Simulation summary

We ran DFT (r2SCAN) on AuAlS<sub>2</sub> (gold aluminum sulfide) (R-3m) and found that its volume of the unit cell (hexagonal axes, Z = 3) is 232.7 Å³.
When W<sub>9</sub>C (tungsten carbide) (P4/mnc) is calculated with DFT (r2SCAN), the volume of the unit cell is 301.4 Å³, the number of formula units Z is 2 and the volume per atom is 15.07 Å³.
When GeClBr (Pmn21) is calculated with rVV10, the volume of the unit cell is 172.6 Å³ and the number of formula units Z is 2.
We ran PET-OMAD-S (machine-learned potential) on In<sub>2</sub>Ga<sub>2</sub>AlAs<sub>5</sub> (indium gallium aluminum arsenide) (R3m) and found that its volume of the unit cell (hexagonal axes) is 748.7 Å³ and its number of formula units Z is 3.
When delafossite CuAlO<sub>2</sub> (R-3m) is calculated with DFT (LDA), the volume of the unit cell (hexagonal axes) is 115.6 Å³ and the number of formula units Z is 3.
When Ba2Zn2SiIn (P-6m2) is calculated with hybrid DFT (HSE06), the volume of the unit cell (Z = 1) is 181.6 Å³.
We ran DFT (r2SCAN) on perovskite CeScO<sub>3</sub> and found that its volume of the unit cell is 262.4 Å³ and its number of formula units Z is 4.
We ran r2SCAN+rVV10 on Ba<sub>5</sub>Sb<sub>2</sub> (barium antimonide) (C2/c) and found that its volume of the unit cell is 1326 Å³ and its number of formula units Z is 4.
We ran DFT-PBEsol on intermetallic Ni<sub>3</sub>Al<sub>4</sub> (C2/m) and found that its volume of the unit cell is 196.1 Å³, its number of atoms in the cell is 14 and its volume per atom is 14.01 Å³.
We ran DFT-PBE on Mn<sub>2</sub>Co<sub>4</sub>HgGe (manganese cobalt mercury germanide) (R-3m) and found that its volume of the unit cell (hexagonal axes, 24 atoms) is 302.4 Å³.
We ran DFT-PBEsol on GaAl2BSb4 (R3m) and found that its volume of the unit cell (hexagonal axes, 24 atoms) is 627.6 Å³.
We ran r2SCAN+U on Cu<sub>5</sub>FeO<sub>8</sub> (copper iron oxide) (F-43m) and found that its volume of the unit cell is 562.2 Å³ and its number of formula units Z is 4.
When α-SnS (Pnma) is calculated with DFT (LDA), the volume of the unit cell (Z = 4) is 183.9 Å³.
We ran DFT (r2SCAN) on BaAuBO<sub>3</sub> (C2/c) and found that its volume of the unit cell is 396.2 Å³ and its number of formula units Z is 4.
We ran DFT-PBEsol on InAlS<sub>3</sub> (indium aluminum sulfide) (R32) and found that its volume of the unit cell (hexagonal axes) is 583.8 Å³ and its number of atoms in the cell is 30.
We ran DFT (r2SCAN) on HfZr<sub>2</sub>TiO<sub>8</sub> (hafnium zirconium titanium oxide) (I-42m) and found that its volume of the unit cell (24 atoms) is 263.4 Å³ and its volume per atom is 10.97 Å³.